Calculated properties

BaTb2CoO5 in Immm; r2SCAN meta-GGA (remark: 4f moments left out); net magnetic moment 0.00 μB per formula unit
orthorhombic CoNi$_2$B in Cmcm; r2SCAN meta-GGA; magnetic moment 1.92 μB/formula unit
tetragonal ScHfAsP in P4/nmm; r²SCAN+rVV10; net magnetisation per formula unit 0.00 μB
As2Te2S in R-3m; HSE06+D3; total magnetic moment per formula unit 0.00 μB
hexagonal VMo$_3$H$_4$ in P6$_3$/mmc; r2SCAN meta-GGA; magnetic moment 0.00 μB per formula unit
monoclinic CsRbFe$_2$Te$_4$ in C2; r²SCAN+rVV10; total spin moment 0.00 μB per formula unit
PbLu2S4 in Fd-3m; r2SCAN meta-GGA; net moment 0.00 μB/formula unit
trigonal Fe$_3$Co$_2$Pt in P$\bar{3}$m1; DFT-LDA (remark: another spin order may be lower); magnetic moment 11.16 μB/formula unit
orthorhombic MnNi$_2$B$_2$O$_6$ in Pnnm; r2SCAN meta-GGA; total magnetic moment 0.00 μB per formula unit
V5W4Cr in P4/mmm; r2SCAN meta-GGA; magnetic moment 0.39 μB/formula unit
monoclinic As$_2$O$_3$ in Cc; r²SCAN+rVV10; total spin moment 0.00 μB per formula unit
monoclinic Gd$_2$Ti$_2$O$_7$ in C2/m; PBEsol+SOC (remark: other calculations of this phase find no net moment); net magnetic moment 13.91 μB/formula unit
orthorhombic LuCuGa$_2$ in Cmcm; r2SCAN meta-GGA; magnetic moment 0.00 μB/formula unit
tetragonal Nb$_2$Fe$_3$Al in P4/mmm; r2SCAN meta-GGA (remark: another spin order may be lower); net magnetic moment 4.22 μB/formula unit
tetragonal LiGa$_3$ in P4$_2$/mnm; r2SCAN meta-GGA; magnetic moment per formula unit 0.00 μB
cubic Co$_3$Ge in Pm$\bar{3}$m; DFT (PBEsol); total spin moment 2.79 μB per formula unit
trigonal Mo$_2$C in P$\bar{3}$m1; r2SCAN meta-GGA; total magnetic moment per formula unit 0.00 μB
cubic TiMoRe$_2$ in Fm$\bar{3}$m; r2SCAN meta-GGA; total spin moment 0.00 μB per formula unit
CoAg2Cu in R3m; r2SCAN meta-GGA (remark: another spin order may be lower); magnetic moment 1.92 μB/formula unit
monoclinic Ce$_3$VO$_6$ in P2$_1$/c; r²SCAN+U; magnetic moment 5.0 μB per formula unit
tetragonal VCr$_2$Os$_2$ in I4/mmm; DFT (PBE); total magnetic moment 0.00 μB/formula unit
tetragonal MnZnS$_2$ in P$\bar{4}$m2; rVV10; magnetic moment 0.00 μB per formula unit
LiMgMnH6 in I-4m2; r2SCAN meta-GGA; magnetic moment per formula unit 0.00 μB
trigonal CaMg$_5$Zn$_3$P$_6$ in P31m; r2SCAN meta-GGA; net magnetic moment 0.00 μB/formula unit